First-principles data

Within HSE06's gap, shifted by Allen-Heine-Cardona theory (r²SCAN) and a learned potential's expansion (of a structure that only it relaxed), RbMgH3 (space group Pm-3m) is found to have a renormalised energy gap at 300 K based on r2SCAN phonons of 2.59 eV. Within r²SCAN+rVV10, Rb3Ga4SbBr12 (space group I23) is found to have an enthalpy of formation of -1.2 eV atom⁻¹. trigonal Mg$_2$SrN$_2$ (space group P-3m1, trigonal) was studied in an independent-particle absorption spectrum (r²SCAN, shifted to HSE06's gap), where its birefringence value (Δn) at λ = 589 nm equals 0.089, its refractive index at 589 nm equals 2.37 and its computed absorption onset offset E$_{onset}$ − E$_g$ equals 0.02 eV. rhombohedral Ga$_2$Y$_3$As$_2$ (space group R-3m, rhombohedral) was studied in DFT-r2SCAN, where its electrical resistivity due to phonon scattering at 300 K in the direction of highest conductivity, calculated with r²SCAN equals 33.37 uOhm cm, its ρ$_{max}$/ρ$_{min}$ over crystal directions in r2SCAN equals 1.33, its phonon-limited resistivity at 77 K from the Ziman formula (r2SCAN) equals 5.90 uOhm cm, its phonon-limited temperature coefficient of resistivity α (r2SCAN, 300 K) equals 0.36 % per K, its Drude scattering time τ at 300 K equals 14.6 fs and its r2SCAN plasma frequency equals 3.03 eV. Within DFT-r2SCAN, Ti$_2$CSn MAX phase (uniaxially strained by +2% along [0001], zero transverse strain) is found to have a DOS within ~0.2 eV of E$_F$ of 0.459 states/eV per atom, a strain-induced change in total energy of 4.961 meV per atom and a uniaxial stress (+ tensile, − compressive) of 5.188 GPa. Within DFT-r2SCAN, Ca2TiReO6 (space group P21/c) is found to have a maximum atomic magnetic moment μ$_{max}$ of 1.17 μB and a FM stabilisation energy against the most favourable competing order of -391.5 meV per magnetic atom. Li3Cr3V4O10 (space group C2/m) was studied in r²SCAN+U, where its computed lowest direct bandgap equals 1.47 eV. orthorhombic Ag$_2$Li$_2$SO (space group Immm, orthorhombic) was studied in DFT-PBE, where its average volume per atom equals 18 A^3/atom.